DFT results

compound  space group  expt.  functional  result
K3Cu2FeCl9  P-3m1  -  r2SCAN+U  energy above hull (E_hull) 35 meV atom⁻¹; electronic density of states at the Fermi level N(EF) 0.13 per eV per atom; γ_bare 4.8 mJ/(mol K²); calculated density 2.97 g cm⁻³
BaAgAuZn  R3m  -  r2SCAN meta-GGA  energy above hull (E_hull) 48 meV atom⁻¹; cohesive energy of the solid 2.88 eV/atom; electronic density of states at the Fermi level N(EF) 0.46 per eV per atom; γ_bare 4.36 mJ/(mol K²); calculated density 8.16 g cm⁻³; SOC-corrected formation energy -0.431 eV/atom
Ba2ZnAl7  P-4m2  -  r2SCAN meta-GGA  energy above hull (E_hull) 10 meV atom⁻¹; cohesive energy of the solid 3.34 eV/atom; electronic density of states at the Fermi level N(EF) 0.25 per eV per atom; γ_bare 6.0 mJ/(mol K²); calculated density 3.76 g cm⁻³
MgCoAl3  Pnma  -  r2SCAN meta-GGA  energy above hull (E_hull) 114 meV atom⁻¹; cohesive energy of the solid 3.62 eV/atom; electronic density of states at the Fermi level N(EF) 0.60 per eV per atom; γ_bare 7.00 mJ/(mol K²); calculated density 3.39 g cm⁻³
Co5Ir3  C2/c  -  r2SCAN meta-GGA  energy above hull (E_hull) 34 meV atom⁻¹; cohesive energy of the solid 5.59 eV/atom; electronic density of states at the Fermi level N(EF) 0.90 per eV per atom; γ_bare 16.88 mJ/(mol K²); calculated density 14.76 g cm⁻³; SOC-corrected formation energy 0.027 eV/atom
Fe3Si  P6_3/mmc  Fe3Si (D0_3, Fm-3m): density 7.25 g/cm³ (from lattice parameters)  r2SCAN meta-GGA  energy above hull (E_hull) 60 meV atom⁻¹; cohesive energy of the solid 4.82 eV/atom; electronic density of states at the Fermi level N(EF) 0.56 per eV per atom; γ_bare 5.32 mJ/(mol K²); calculated density 7.09 g cm⁻³
YFe4Al  F-43m  -  r2SCAN meta-GGA  energy above hull (E_hull) 137 meV atom⁻¹; cohesive energy of the solid 4.42 eV/atom; electronic density of states at the Fermi level N(EF) 1.06 per eV per atom; γ_bare 14.94 mJ/(mol K²); calculated density 6.26 g cm⁻³
Sc3HfCu2  P4mm  -  r2SCAN meta-GGA  energy above hull (E_hull) 87 meV atom⁻¹; cohesive energy of the solid 4.48 eV/atom; electronic density of states at the Fermi level N(EF) 0.96 per eV per atom; γ_bare 13.56 mJ/(mol K²); calculated density 6.31 g cm⁻³; SOC-corrected formation energy -0.106 eV/atom
Hf2PdAg3  P4mm  -  r2SCAN meta-GGA  energy above hull (E_hull) 40 meV atom⁻¹; cohesive energy of the solid 4.48 eV/atom; electronic density of states at the Fermi level N(EF) 0.26 per eV per atom; γ_bare 3.72 mJ/(mol K²); calculated density 12.12 g cm⁻³; SOC-corrected formation energy -0.245 eV/atom
TaW  P2_1/m  -  r2SCAN meta-GGA  energy above hull (E_hull) 40 meV atom⁻¹; cohesive energy of the solid 8.03 eV/atom; electronic density of states at the Fermi level N(EF) 0.77 per eV per atom; γ_bare 3.62 mJ/(mol K²); calculated density 18.03 g cm⁻³; SOC-corrected formation energy -0.064 eV/atom
EuZrAs2  R-3m  -  r2SCAN meta-GGA  energy above hull (E_hull) 0.0 meV atom⁻¹; cohesive energy of the solid 4.87 eV/atom; electronic density of states at the Fermi level N(EF) 0.45 per eV per atom; γ_bare 4.20 mJ/(mol K²); calculated density 6.89 g cm⁻³
Ca2MgAgN  P4/mmm  -  r2SCAN meta-GGA  energy above hull (E_hull) 89 meV atom⁻¹; cohesive energy of the solid 3.26 eV/atom; electronic density of states at the Fermi level N(EF) 0.44 per eV per atom; γ_bare 5.20 mJ/(mol K²); calculated density 3.68 g cm⁻³
FeAsSe  P2/m  FeAsSe (arsenopyrite type, P21/c): density 7.24 g/cm³ (298 K, X-ray density)  r2SCAN meta-GGA  energy above hull (E_hull) 91 meV atom⁻¹; cohesive energy of the solid 3.55 eV/atom; electronic density of states at the Fermi level N(EF) 0.14 per eV per atom; γ_bare 0.99 mJ/(mol K²); calculated density 7.17 g cm⁻³
HfCoSi  P4/nmm  -  r2SCAN meta-GGA  energy above hull (E_hull) 33 meV atom⁻¹; cohesive energy of the solid 6.02 eV/atom; electronic density of states at the Fermi level N(EF) 0.71 per eV per atom; γ_bare 5.01 mJ/(mol K²); calculated density 10.16 g cm⁻³; SOC-corrected formation energy -0.774 eV/atom
Ba2AgZn3Sb4  P-4m2  -  r2SCAN+rVV10  energy above hull (E_hull) 62 meV atom⁻¹; cohesive energy of the solid 2.97 eV/atom; electronic density of states at the Fermi level N(EF) 0.25 per eV per atom; γ_bare 5.9 mJ/(mol K²); calculated density 6.75 g cm⁻³; SOC-corrected formation energy -0.584 eV/atom
IrVSe4  Cm  -  r2SCAN+rVV10  energy above hull (E_hull) 8 meV atom⁻¹; cohesive energy of the solid 4.53 eV/atom; electronic density of states at the Fermi level N(EF) 0.06 per eV per atom; γ_bare 0.90 mJ/(mol K²); calculated density 7.51 g cm⁻³; SOC-corrected formation energy -0.633 eV/atom
Ba2Sr2Ca15  R-3m  -  r2SCAN meta-GGA  energy above hull (E_hull) 75 meV atom⁻¹; cohesive energy of the solid 1.98 eV/atom; electronic density of states at the Fermi level N(EF) 1.06 per eV per atom; γ_bare 47.5 mJ/(mol K²); calculated density 1.84 g cm⁻³
PaPdSi  P3m1  -  r2SCAN meta-GGA  energy above hull (E_hull) 0.0 meV atom⁻¹; cohesive energy of the solid 5.79 eV/atom; electronic density of states at the Fermi level N(EF) 0.94 per eV per atom; γ_bare 6.63 mJ/(mol K²); calculated density 10.42 g cm⁻³; SOC-corrected formation energy -0.774 eV/atom
Y4AgAu2  R-3m  -  r2SCAN meta-GGA  energy above hull (E_hull) 94 meV atom⁻¹; cohesive energy of the solid 4.32 eV/atom; electronic density of states at the Fermi level N(EF) 0.84 per eV per atom; γ_bare 13.79 mJ/(mol K²); calculated density 7.91 g cm⁻³; SOC-corrected formation energy -0.607 eV/atom
CaFe3Si2  P6_3/mmc  -  r2SCAN meta-GGA  energy above hull (E_hull) 16 meV atom⁻¹; cohesive energy of the solid 4.57 eV/atom; electronic density of states at the Fermi level N(EF) 0.46 per eV per atom; γ_bare 6.54 mJ/(mol K²); calculated density 4.65 g cm⁻³
Sc6Pt5Ge  P2/m  -  r2SCAN meta-GGA  energy above hull (E_hull) 56 meV atom⁻¹; cohesive energy of the solid 5.91 eV/atom; electronic density of states at the Fermi level N(EF) 0.49 per eV per atom; γ_bare 13.8 mJ/(mol K²); calculated density 10.2 g cm⁻³; SOC-corrected formation energy -1.182 eV/atom
CaPt4Bi12  Im-3  -  r2SCAN+rVV10  energy above hull (E_hull) 61 meV atom⁻¹; cohesive energy of the solid 3.61 eV/atom; electronic density of states at the Fermi level N(EF) 0.51 per eV per atom; γ_bare 20.4 mJ/(mol K²); calculated density 11.35 g cm⁻³; SOC-corrected formation energy -0.174 eV/atom
LaScSe2  R-3m  -  r2SCAN meta-GGA  energy above hull (E_hull) 42 meV atom⁻¹; cohesive energy of the solid 5.26 eV/atom; electronic density of states at the Fermi level N(EF) 0.56 per eV per atom; γ_bare 5.24 mJ/(mol K²); calculated density 5.88 g cm⁻³
Y2Rh3PtSi4  P-4m2  -  r2SCAN meta-GGA  energy above hull (E_hull) 72 meV atom⁻¹; cohesive energy of the solid 6.02 eV/atom; electronic density of states at the Fermi level N(EF) 0.38 per eV per atom; γ_bare 8.8 mJ/(mol K²); calculated density 7.98 g cm⁻³; SOC-corrected formation energy -1.121 eV/atom
ordered Ba0.5Ca0.5Zn2  Immm  -  r2SCAN meta-GGA  energy above hull (E_hull) 52 meV atom⁻¹; cohesive energy of the solid 1.89 eV/atom; electronic density of states at the Fermi level N(EF) 0.62 per eV per atom; γ_bare 4.41 mJ/(mol K²); calculated density 4.87 g cm⁻³
Ca4La  R-3m  -  r2SCAN meta-GGA  energy above hull (E_hull) 20 meV atom⁻¹; cohesive energy of the solid 2.43 eV/atom; electronic density of states at the Fermi level N(EF) 0.82 per eV per atom; γ_bare 9.65 mJ/(mol K²); calculated density 2.35 g cm⁻³
Cu2Si  C2/c  -  r2SCAN meta-GGA  energy above hull (E_hull) 109 meV atom⁻¹; cohesive energy of the solid 4.11 eV/atom; electronic density of states at the Fermi level N(EF) 0.23 per eV per atom; γ_bare 1.62 mJ/(mol K²); calculated density 7.16 g cm⁻³
Y2Co2Ni15  R-3m  -  r2SCAN meta-GGA  energy above hull (E_hull) 29 meV atom⁻¹; cohesive energy of the solid 4.77 eV/atom; electronic density of states at the Fermi level N(EF) 0.99 per eV per atom; γ_bare 44.5 mJ/(mol K²); calculated density 8.36 g cm⁻³
Mn7O12  Im-3  -  r2SCAN+U  energy above hull (E_hull) 41 meV atom⁻¹; electronic density of states at the Fermi level N(EF) 0.22 per eV per atom; γ_bare 10.1 mJ/(mol K²); calculated density 5.03 g cm⁻³
Li2AuAs  Cmcm  -  r2SCAN meta-GGA  energy above hull (E_hull) 0.0 meV atom⁻¹; cohesive energy of the solid 3.00 eV/atom; electronic density of states at the Fermi level N(EF) 0.03 per eV per atom; γ_bare 0.24 mJ/(mol K²); calculated density 6.74 g cm⁻³; SOC-corrected formation energy -0.643 eV/atom
PbNb5Se8  C2/m  -  r2SCAN meta-GGA  energy above hull (E_hull) 87 meV atom⁻¹; cohesive energy of the solid 4.84 eV/atom; electronic density of states at the Fermi level N(EF) 0.33 per eV per atom; γ_bare 10.9 mJ/(mol K²); calculated density 7.31 g cm⁻³; SOC-corrected formation energy -0.895 eV/atom
MnSi4P4  P1  -  r2SCAN meta-GGA  energy above hull (E_hull) 33 meV atom⁻¹; cohesive energy of the solid 4.16 eV/atom; electronic density of states at the Fermi level N(EF) 0.18 per eV per atom; γ_bare 3.87 mJ/(mol K²); calculated density 3.28 g cm⁻³